DFT results

compound  symmetry  case  theory  remark  result  experimental value
LaAl4  I4/mmm  -  r²SCAN  -  mean Bader basin volume (La) 24.0 Å³; mean Bader basin volume (Al) 20.5 Å³  -
Sb2S2Se  R-3m  -  PET-MAD-S 1.6+D3(BJ) (machine-learned potential)  without LO-TO splitting  top optical phonon 282 cm⁻¹  -
MgZr6Bi  Amm2  -  r²SCAN  -  interband ε2 (3 eV) 15; interband ε2 (5 eV) 7.8  -
La3Ni7B2  R-3m  -  r²SCAN  -  mean Bader basin volume (La) 19.4 Å³; mean Bader basin volume (Ni) 13.6 Å³; mean Bader basin volume (B) 8.2 Å³  -
C2H6Zn  P21/c  -  HSE06+BSE  -  binding energy of the lowest direct exciton 1.455 eV; energy of the lowest bright exciton 4.654 eV; refractive index at 589 nm with excitons 1.859  -
rock-salt HgSe  Fm-3m  at 6 GPa  HSE  -  calculated band gap 0.00 eV  HgSe (F-43m) at ambient pressure: band gap = 0.0 eV (zero-gap material)
ZrP2Se6  R3  absolute temperature 300 K  r²SCAN+rVV10  -  lattice thermal conductivity within one 100 nm grain (a) 1.9 W/(m K); lattice thermal conductivity within one 100 nm grain (b) 1.9 W/(m K); lattice thermal conductivity within one 100 nm grain (c) 0.51 W/(m K)  -
Pd6Cu2Al  Fmmm  -  r²SCAN  -  resistivity times mean free path along worst axis 11.5 ×10⁻¹⁶ Ω m²  -
LiBa2GaS4  P21/m  mobile holes (h⁺)  HSE06 with spin–orbit coupling  -  highest power factor over relaxation time (300 K) 8.7 ×10¹⁰ W/(m K² s); highest power factor over relaxation time (600 K) 19 ×10¹⁰ W/(m K² s); highest power factor over relaxation time (900 K) 28 ×10¹⁰ W/(m K² s)  -
ScAlCO(10-10) surface  P63mc  half a plane of Al2O2 termination above ScC, from the bulk band edges  r²SCAN  -  surface ionization energy 4.14 eV  -
TiPdSi  Pnma  -  r²SCAN  -  energy of formation -0.88 eV per atom  -
Y2CuGa  P4/mmm  -  r²SCAN  -  field gradient Vzz (Ga) 1.81 ×10²¹ V/m²; field gradient's asymmetry (Ga) 0.00; quadrupole coupling size (Ga) 7.49 MHz; highest NQR line (Ga) 3.74 MHz  -